Calculated properties

We ran r²SCAN on indium niobate (InNbO4) (Cmmm, no. 65) and found that its Pugh's ratio B/G is 2.33, its longitudinal sound velocity is 7.07 km s⁻¹, its transverse sound velocity is 3.69 km s⁻¹, its average sound velocity is 4.13 km s⁻¹, its Debye temperature is 532 K and its minimum phonon thermal conductivity is 1.5 W/m-K. When Ca3 In3 Ni1 Si2 (P-62m, no. 189) is calculated with r²SCAN (remark: metallic, and in good metals electrons carry most of the heat), the Pugh's ratio B/G is 1.44, the longitudinal sound velocity is 5.01 km s⁻¹, the transverse sound velocity is 3.01 km s⁻¹, the average sound velocity is 3.32 km s⁻¹, the Debye temperature is 354 K and the minimum phonon thermal conductivity is 0.78 W/m-K. When Au1 C2 V4 Zn1 (P-6m2, no. 187) is calculated with r²SCAN (remark: metallic, and in good metals electrons carry most of the heat), the Pugh's ratio B/G is 1.78, the longitudinal sound velocity is 6.24 km s⁻¹, the transverse sound velocity is 3.54 km s⁻¹, the average sound velocity is 3.93 km s⁻¹, the Debye temperature is 510 K and the minimum phonon thermal conductivity is 1.4 W/m-K. We ran r²SCAN on Be2 K2 O11 Si3 Zn2 (Imma, no. 74) and found that its Pugh's ratio B/G is 2.19, its longitudinal sound velocity is 7.25 km s⁻¹, its transverse sound velocity is 3.86 km s⁻¹, its average sound velocity is 4.32 km s⁻¹, its Debye temperature is 559 K and its minimum phonon thermal conductivity is 1.6 W/m-K. When Ca3 Mg4 Y1 (P4/mmm, no. 123) is calculated with r²SCAN (remark: metallic, and in good metals electrons carry most of the heat), the Pugh's ratio B/G is 1.63, the longitudinal sound velocity is 5.11 km s⁻¹, the transverse sound velocity is 2.97 km s⁻¹, the average sound velocity is 3.30 km s⁻¹, the Debye temperature is 315 K and the minimum phonon thermal conductivity is 0.63 W/m-K. We ran r²SCAN on Mo2 Si1 V1 (Ama2, no. 40) (remark: metallic, and in good metals electrons carry most of the heat) and found that its Pugh's ratio B/G is 1.75, its longitudinal sound velocity is 7.37 km s⁻¹, its transverse sound velocity is 4.20 km s⁻¹, its average sound velocity is 4.67 km s⁻¹, its Debye temperature is 577 K and its minimum phonon thermal conductivity is 1.5 W/m-K. When In1 S3 Y1 (R-3, no. 148) is calculated with r²SCAN, the Pugh's ratio B/G is 2.95, the longitudinal sound velocity is 5.24 km s⁻¹, the transverse sound velocity is 2.53 km s⁻¹, the average sound velocity is 2.84 km s⁻¹, the Debye temperature is 294 K and the minimum phonon thermal conductivity is 0.69 W/m-K. When Ti7 Zn3 (C2/m, no. 12) is calculated with r²SCAN (remark: metallic, and in good metals electrons carry most of the heat), the Pugh's ratio B/G is 1.99, the longitudinal sound velocity is 5.62 km s⁻¹, the transverse sound velocity is 3.08 km s⁻¹, the average sound velocity is 3.44 km s⁻¹, the Debye temperature is 405 K and the minimum phonon thermal conductivity is 1.0 W/m-K. We ran r²SCAN on Ca1 Ga5 Pt2 (Immm, no. 71) (remark: metallic, and in good metals electrons carry most of the heat) and found that its Pugh's ratio B/G is 2.44, its longitudinal sound velocity is 4.02 km s⁻¹, its transverse sound velocity is 2.07 km s⁻¹, its average sound velocity is 2.32 km s⁻¹, its Debye temperature is 262 K and its minimum phonon thermal conductivity is 0.66 W/m-K. We ran r²SCAN on C3 Nb2 Ti1 (C2/m, no. 12) (remark: metallic, and in good metals electrons carry most of the heat) and found that its Pugh's ratio B/G is 1.39, its longitudinal sound velocity is 9.19 km s⁻¹, its transverse sound velocity is 5.57 km s⁻¹, its average sound velocity is 6.15 km s⁻¹, its Debye temperature is 826 K and its minimum phonon thermal conductivity is 2.3 W/m-K. We ran r2SCAN+U on Suzuki-type Li6VCl8 and found that its Pugh's ratio B/G is 1.51, its longitudinal sound velocity is 5.00 km s⁻¹, its transverse sound velocity is 2.97 km s⁻¹, its average sound velocity is 3.29 km s⁻¹, its Debye temperature is 373 K and its minimum phonon thermal conductivity is 0.89 W/m-K. We ran r2SCAN+rVV10 on MgTeO3·6H2O (R3, no. 146) and found that its Pugh's ratio B/G is 2.84, its longitudinal sound velocity is 4.65 km s⁻¹, its transverse sound velocity is 2.28 km s⁻¹, its average sound velocity is 2.56 km s⁻¹, its Debye temperature is 369 K and its minimum phonon thermal conductivity is 1.2 W/m-K. We ran r2SCAN+U on AlVWO6 (P-31c) and found that its Pugh's ratio B/G is 3.05, its longitudinal sound velocity is 6.73 km s⁻¹, its transverse sound velocity is 3.21 km s⁻¹, its average sound velocity is 3.61 km s⁻¹, its Debye temperature is 497 K and its minimum phonon thermal conductivity is 1.6 W/m-K. We ran r²SCAN on octalithium silicate (Li8SiO6) (P6_3cm, no. 185) and found that its Pugh's ratio B/G is 1.37, its longitudinal sound velocity is 8.63 km s⁻¹, its transverse sound velocity is 5.25 km s⁻¹, its average sound velocity is 5.80 km s⁻¹, its Debye temperature is 834 K and its minimum phonon thermal conductivity is 2.5 W/m-K. We ran r²SCAN on C1 Hf1 Ru3 (Pm-3m, no. 221) (remark: metallic, and in good metals electrons carry most of the heat) and found that its Pugh's ratio B/G is 1.63, its longitudinal sound velocity is 6.50 km s⁻¹, its transverse sound velocity is 3.78 km s⁻¹, its average sound velocity is 4.19 km s⁻¹, its Debye temperature is 526 K and its minimum phonon thermal conductivity is 1.4 W/m-K. When Mg1 Mn1 S4 Ti1 (Imma, no. 74) is calculated with r²SCAN (remark: metallic, and in good metals electrons carry most of the heat), the Pugh's ratio B/G is 3.03, the longitudinal sound velocity is 5.91 km s⁻¹, the transverse sound velocity is 2.83 km s⁻¹, the average sound velocity is 3.19 km s⁻¹, the Debye temperature is 349 K and the minimum phonon thermal conductivity is 0.87 W/m-K. When Cu1 Sc1 Sr1 Te3 (P2_1/m, no. 11) is calculated with r2SCAN+rVV10, the Pugh's ratio B/G is 1.89, the longitudinal sound velocity is 3.65 km s⁻¹, the transverse sound velocity is 2.03 km s⁻¹, the average sound velocity is 2.26 km s⁻¹, the Debye temperature is 221 K and the minimum phonon thermal conductivity is 0.46 W/m-K. We ran r²SCAN on B4 Th1 V1 (Cmmm, no. 65) (remark: metallic, and in good metals electrons carry most of the heat) and found that its Pugh's ratio B/G is 1.09, its longitudinal sound velocity is 7.55 km s⁻¹, its transverse sound velocity is 4.84 km s⁻¹, its average sound velocity is 5.32 km s⁻¹, its Debye temperature is 712 K and its minimum phonon thermal conductivity is 1.9 W/m-K. When Bi1 Ga2 Mg1 O6 (C2/c, no. 15) is calculated with r²SCAN, the Pugh's ratio B/G is 2.28, the longitudinal sound velocity is 5.56 km s⁻¹, the transverse sound velocity is 2.93 km s⁻¹, the average sound velocity is 3.27 km s⁻¹, the Debye temperature is 420 K and the minimum phonon thermal conductivity is 1.2 W/m-K. When Bi12 Ir4 Sr1 (Im-3, no. 204) is calculated with r2SCAN+rVV10 (remark: metallic, and in good metals electrons carry most of the heat), the Pugh's ratio B/G is 2.17, the longitudinal sound velocity is 3.42 km s⁻¹, the transverse sound velocity is 1.83 km s⁻¹, the average sound velocity is 2.04 km s⁻¹, the Debye temperature is 202 K and the minimum phonon thermal conductivity is 0.43 W/m-K. When Mg4Pt2Au (R-3m) is calculated with r²SCAN (remark: metallic, and in good metals electrons carry most of the heat), the Pugh's ratio B/G is 2.51, the longitudinal sound velocity is 3.97 km s⁻¹, the transverse sound velocity is 2.03 km s⁻¹, the average sound velocity is 2.27 km s⁻¹, the Debye temperature is 259 K and the minimum phonon thermal conductivity is 0.65 W/m-K. When Ag4 Ga2 Mg1 Sr1 (R-3m, no. 166) is calculated with r²SCAN (remark: metallic, and in good metals electrons carry most of the heat), the Pugh's ratio B/G is 3.12, the longitudinal sound velocity is 3.47 km s⁻¹, the transverse sound velocity is 1.64 km s⁻¹, the average sound velocity is 1.85 km s⁻¹, the Debye temperature is 201 K and the minimum phonon thermal conductivity is 0.50 W/m-K. When La2 S6 Sc1 V1 (P2_1/c, no. 14) is calculated with r²SCAN, the Pugh's ratio B/G is 2.35, the longitudinal sound velocity is 5.45 km s⁻¹, the transverse sound velocity is 2.84 km s⁻¹, the average sound velocity is 3.18 km s⁻¹, the Debye temperature is 338 K and the minimum phonon thermal conductivity is 0.79 W/m-K. When Ca1 Cu4 Y3 (R-3m, no. 166) is calculated with r²SCAN (remark: metallic, and in good metals electrons carry most of the heat), the Pugh's ratio B/G is 2.02, the longitudinal sound velocity is 4.43 km s⁻¹, the transverse sound velocity is 2.42 km s⁻¹, the average sound velocity is 2.70 km s⁻¹, the Debye temperature is 291 K and the minimum phonon thermal conductivity is 0.68 W/m-K. When SrYPt2Ga2 (P-3m1) is calculated with r²SCAN (remark: metallic, and in good metals electrons carry most of the heat), the Pugh's ratio B/G is 2.88, the longitudinal sound velocity is 3.69 km s⁻¹, the transverse sound velocity is 1.80 km s⁻¹, the average sound velocity is 2.02 km s⁻¹, the Debye temperature is 215 K and the minimum phonon thermal conductivity is 0.52 W/m-K. We ran r²SCAN on NbNiRh (Amm2) (remark: metallic, and in good metals electrons carry most of the heat) and found that its Pugh's ratio B/G is 3.43, its longitudinal sound velocity is 5.64 km s⁻¹, its transverse sound velocity is 2.59 km s⁻¹, its average sound velocity is 2.91 km s⁻¹, its Debye temperature is 360 K and its minimum phonon thermal conductivity is 1.0 W/m-K. We ran r²SCAN on SrRuIrP2 (I-4m2) (remark: metallic, and in good metals electrons carry most of the heat) and found that its Pugh's ratio B/G is 2.25, its longitudinal sound velocity is 4.61 km s⁻¹, its transverse sound velocity is 2.43 km s⁻¹, its average sound velocity is 2.72 km s⁻¹, its Debye temperature is 305 K and its minimum phonon thermal conductivity is 0.75 W/m-K. When Fe1 O6 Ru1 Sn1 (P4_2nm, no. 102) is calculated with r2SCAN+U, the Pugh's ratio B/G is 2.27, the longitudinal sound velocity is 7.36 km s⁻¹, the transverse sound velocity is 3.88 km s⁻¹, the average sound velocity is 4.33 km s⁻¹, the Debye temperature is 579 K and the minimum phonon thermal conductivity is 1.7 W/m-K. When Er2 Fe3 Si5 (P4/mnc, no. 128) is calculated with r²SCAN (remark: metallic, and in good metals electrons carry most of the heat), the Pugh's ratio B/G is 1.28, the longitudinal sound velocity is 6.19 km s⁻¹, the transverse sound velocity is 3.83 km s⁻¹, the average sound velocity is 4.22 km s⁻¹, the Debye temperature is 518 K and the minimum phonon thermal conductivity is 1.3 W/m-K. We ran r²SCAN on H12 K2 N6 Zr1 (R-3c, no. 167) and found that its Pugh's ratio B/G is 2.19, its longitudinal sound velocity is 4.21 km s⁻¹, its transverse sound velocity is 2.24 km s⁻¹, its average sound velocity is 2.50 km s⁻¹, its Debye temperature is 352 K and its minimum phonon thermal conductivity is 1.1 W/m-K. When Bi1 Ni2 O6 Sn1 (R3, no. 146) is calculated with r2SCAN+U, the Pugh's ratio B/G is 2.20, the longitudinal sound velocity is 5.79 km s⁻¹, the transverse sound velocity is 3.08 km s⁻¹, the average sound velocity is 3.44 km s⁻¹, the Debye temperature is 451 K and the minimum phonon thermal conductivity is 1.3 W/m-K. When ZnAlAsS (R3m) is calculated with r²SCAN, the Pugh's ratio B/G is 1.85, the longitudinal sound velocity is 5.74 km s⁻¹, the transverse sound velocity is 3.21 km s⁻¹, the average sound velocity is 3.58 km s⁻¹, the Debye temperature is 384 K and the minimum phonon thermal conductivity is 0.88 W/m-K.